{"compound": "copper gold germanide (Cu8Au2Ge)", "space_group": "C2/m, monoclinic", "method": "r2SCAN", "dNN(Cu–Cu) [Å]": 2.51, "minimum copper–germanium bond distance d_min [Å]": 2.56, "minimum copper–gold bond distance d_min [Å]": 2.59}
{"compound": "Mg-Ta-Ir compound MgTa2Ir3", "space_group": "P4/mmm, tetragonal", "method": "r2SCAN", "minimum tantalum–iridium bond distance d_min [Å]": 2.69, "minimum magnesium–iridium bond distance d_min [Å]": 2.75}
{"compound": "Sc7CI12", "space_group": "R3, rhombohedral", "method": "r2SCAN+rVV10", "minimum scandium–carbon bond distance d_min [Å]": 2.29, "minimum scandium–iodine bond distance d_min [Å]": 2.85}
{"compound": "C4H6CoO6", "space_group": "P21/c", "method": "r2SCAN+U+rVV10", "minimum hydrogen–oxygen bond distance d_min [Å]": 0.99, "minimum hydrogen–carbon bond distance d_min [Å]": 1.09, "minimum carbon–oxygen bond distance d_min [Å]": 1.26, "minimum cobalt–oxygen bond distance d_min [Å]": 2.03}